According to DFT (r2SCAN), Y₂Nb₃Si₄ (space group P2₁/c, monoclinic) has a number of 4d electrons per yttrium atom in filled states of 2.3, an occupied Y 4d band centre relative to EF of -2.30 eV, a number of 4d electrons per niobium atom in filled states of 4.4, an occupied Nb 4d band centre relative to EF of -2.12 eV, a number of 3p electrons per silicon atom in filled states of 2.9 and an occupied Si 3p band centre relative to EF of -2.98 eV.
According to r²SCAN+U, quadruple perovskite YCu₃Co₄O₁₂ has a number of 2p electrons per oxygen atom in filled states of 5.0 and a barycentre of the filled part of the O 2p band referenced to the valence band edge Ev of -3.46 eV.
At the DFT (r2SCAN) level, Cu₃SiSe₄ (space group I-42m, tetragonal) shows a number of 3d electrons per copper atom in filled states of 9.7, an occupied Cu 3d band centre relative to EF of -2.13 eV, a number of 3p electrons per silicon atom in filled states of 2.3, a number of 4p electrons per selenium atom in filled states of 4.7 and an occupied Se 4p band centre relative to EF of -3.68 eV.
According to DFT (r2SCAN), WFePd₆ (space group P4/mmm, tetragonal) has a number of 5d electrons per tungsten atom in filled states of 4.7, an occupied W 5d band centre relative to EF of -3.62 eV, a number of 3d electrons per iron atom in filled states of 6.4, an occupied Fe 3d band centre relative to EF of -3.72 eV, a number of 4d electrons per palladium atom in filled states of 9.3 and an occupied Pd 4d band centre relative to EF of -3.53 eV.
At the DFT (r2SCAN) level, WMo₂ (space group Cmcm, orthorhombic) shows a number of 5d electrons per tungsten atom in filled states of 4.8, an occupied W 5d band centre relative to EF of -3.12 eV, a number of 4d electrons per molybdenum atom in filled states of 5.2 and an occupied Mo 4d band centre relative to EF of -3.04 eV.
According to DFT (r2SCAN), Y₃ScZn₈ (space group R3m, rhombohedral) has a number of 4d electrons per yttrium atom in filled states of 2.7, an occupied Y 4d band centre relative to EF of -1.95 eV, a number of 3d electrons per scandium atom in filled states of 2.1, an occupied Sc 3d band centre relative to EF of -1.41 eV, a number of 3d electrons per zinc atom in filled states of 10 and an occupied Zn 3d band centre relative to EF of -7.39 eV.
At the DFT (r2SCAN) level, La₃CoPt (space group P2₁/c, monoclinic) shows a number of 5d electrons per lanthanum atom in filled states of 2.3, an occupied La 5d band centre relative to EF of -1.92 eV, a number of 4f electrons per lanthanum atom in filled states of 0.2, an occupied La 4f band centre relative to EF of -1.67 eV, a number of 3d electrons per cobalt atom in filled states of 7.9 and an occupied Co 3d band centre relative to EF of -1.60 eV.
At the DFT (r2SCAN) level, Cu₂TiTe₃ (space group C2/m, monoclinic) shows a number of 3d electrons per copper atom in filled states of 9.8, an occupied Cu 3d band centre relative to EF of -3.05 eV, a number of 3d electrons per titanium atom in filled states of 2.8, an occupied Ti 3d band centre relative to EF of -2.31 eV, a number of 5s electrons per tellurium atom in filled states of 1.8 and an occupied Te 5s band centre relative to EF of -11.74 eV.
At the DFT (r2SCAN) level, RhPt₇B₃ (space group Cm, monoclinic) shows a number of 4d electrons per rhodium atom in filled states of 8.2, an occupied Rh 4d band centre relative to EF of -2.94 eV, a number of 5d electrons per platinum atom in filled states of 8.9, an occupied Pt 5d band centre relative to EF of -3.56 eV, a number of 2p electrons per boron atom in filled states of 2.5 and an occupied B 2p band centre relative to EF of -5.42 eV.
At the DFT (r2SCAN) level, Th₂Ni₂Te (space group C2/m, monoclinic) shows a number of 5s electrons per tellurium atom in filled states of 1.7, an occupied Te 5s band centre relative to EF of -11.96 eV, a number of 5p electrons per tellurium atom in filled states of 4.4 and an occupied Te 5p band centre relative to EF of -3.63 eV.
At the DFT (r2SCAN) level, La4HfN5 (space group I4) shows a number of 2p electrons per nitrogen atom in filled states of 4.0 and an occupied N 2p band centre relative to EF of -2.95 eV.
At the DFT (r2SCAN) level, Pd₂ZrAl (space group R-3m, rhombohedral) shows a number of 4d electrons per palladium atom in filled states of 9.2, an occupied Pd 4d band centre relative to EF of -3.81 eV, a number of 4d electrons per zirconium atom in filled states of 2.9, an occupied Zr 4d band centre relative to EF of -2.87 eV, a number of 3p electrons per aluminum atom in filled states of 2.4 and an occupied Al 3p band centre relative to EF of -3.11 eV.
According to DFT (r2SCAN), Ca₂RhSi₃ (space group Fmmm, orthorhombic) has a number of 4d electrons per rhodium atom in filled states of 8.7, an occupied Rh 4d band centre relative to EF of -2.30 eV, a number of 3p electrons per silicon atom in filled states of 3.2 and an occupied Si 3p band centre relative to EF of -2.89 eV.
According to DFT (r2SCAN), RhPd₂Zn₃Ga₃ (space group P-62m, hexagonal) has a number of 4s electrons per gallium atom in filled states of 1.3, an occupied Ga 4s band centre relative to EF of -6.82 eV, a number of 4p electrons per gallium atom in filled states of 2.5 and an occupied Ga 4p band centre relative to EF of -3.97 eV.
According to r²SCAN+rVV10, C21H21ClO3Sn (space group R3) has a number of 2p electrons per carbon atom in filled states of 2.8, a barycentre of the filled part of the C 2p band referenced to the valence band edge Ev of -4.49 eV, a number of 2p electrons per oxygen atom in filled states of 4.2, a barycentre of the filled part of the O 2p band referenced to the valence band edge Ev of -4.29 eV, a number of 3p electrons per chlorine atom in filled states of 5.5 and a barycentre of the filled part of the Cl 3p band referenced to the valence band edge Ev of -2.22 eV.
According to r²SCAN+rVV10, U₃Tl₂Po₆ (space group C2/m, monoclinic) has a number of 6p electrons per thallium atom in filled states of 1.1, an occupied Tl 6p band centre relative to EF of -3.99 eV, a number of 6p electrons per polonium atom in filled states of 4.3 and an occupied Po 6p band centre relative to EF of -2.35 eV.
At the r²SCAN+rVV10 level, CsAg₃Br₆ (space group P1, triclinic) shows a number of 5p electrons per cesium atom in filled states of 6.0, an occupied Cs 5p band centre relative to EF of -7.11 eV, a number of 4d electrons per silver atom in filled states of 9.7, an occupied Ag 4d band centre relative to EF of -3.16 eV, a number of 4p electrons per bromine atom in filled states of 5.5 and an occupied Br 4p band centre relative to EF of -2.22 eV.
At the DFT (r2SCAN) level, RbSbBrF₃ (space group P-1, triclinic) shows a number of 4p electrons per rubidium atom in filled states of 6.0, a barycentre of the filled part of the Rb 4p band referenced to the valence band edge Ev of -8.85 eV, a number of 5s electrons per antimony atom in filled states of 1.7, a barycentre of the filled part of the Sb 5s band referenced to the valence band edge Ev of -6.09 eV, a number of 5p electrons per antimony atom in filled states of 1.3 and a barycentre of the filled part of the Sb 5p band referenced to the valence band edge Ev of -4.00 eV.
At the r²SCAN+rVV10 level, C₁₈H₂₁O₆P (space group P1, triclinic) shows a number of 2p electrons per oxygen atom in filled states of 4.5 and a barycentre of the filled part of the O 2p band referenced to the valence band edge Ev of -4.28 eV.
At the DFT (r2SCAN) level, Ti₃Co₂Pd₂As₄ (space group Pm, monoclinic) shows a number of 3d electrons per titanium atom in filled states of 2.9, an occupied Ti 3d band centre relative to EF of -2.14 eV, a number of 3d electrons per cobalt atom in filled states of 7.9, an occupied Co 3d band centre relative to EF of -2.05 eV, a number of 4d electrons per palladium atom in filled states of 9.2 and an occupied Pd 4d band centre relative to EF of -3.70 eV.
At the r²SCAN+U level, Mo2O4(SO4) (space group P21) shows a number of 4d electrons per molybdenum atom in filled states of 3.6, a barycentre of the filled part of the Mo 4d band referenced to the valence band edge Ev of -5.02 eV, a number of 3p electrons per sulfur atom in filled states of 1.2, a barycentre of the filled part of the S 3p band referenced to the valence band edge Ev of -8.28 eV, a number of 2p electrons per oxygen atom in filled states of 4.8 and a barycentre of the filled part of the O 2p band referenced to the valence band edge Ev of -4.65 eV.
At the DFT (r2SCAN) level, Ba₄Mg (space group Cmme, orthorhombic) shows a number of 5p electrons per barium atom in filled states of 6.0 and an occupied Ba 5p band centre relative to EF of -14.71 eV.
At the r²SCAN+rVV10 level, C₄H₁₀N₁₂O₂ (space group Cc, monoclinic) shows a number of 2p electrons per nitrogen atom in filled states of 3.4 and a barycentre of the filled part of the N 2p band referenced to the valence band edge Ev of -4.79 eV.
According to DFT (r2SCAN), Mn₃Ga₄ (space group C2/m, monoclinic) has a number of 3d electrons per manganese atom in filled states of 5.7, an occupied Mn 3d band centre relative to EF of -2.54 eV, a number of 4s electrons per gallium atom in filled states of 1.2, an occupied Ga 4s band centre relative to EF of -6.47 eV, a number of 4p electrons per gallium atom in filled states of 2.3 and an occupied Ga 4p band centre relative to EF of -3.63 eV.